With an optimally tuned hybrid with spin-orbit coupling, we obtain for CuHg2AlS4 (space group I-4, #82) a calculated band gap of 1.51 eV.